Computed values

Task: estimate the r2SCAN+rVV10 result for amorphous In57Hf25Zn18 oxide (remark: a learned potential made the glass).
Answer: Cahill-Pohl minimum thermal conductivity at 300 K 0.86 W/(m K), Cahill-Pohl minimum thermal conductivity at high temperature 0.95 W/(m K), longitudinal speed of sound 4.71 km/s and transverse speed of sound 2.34 km/s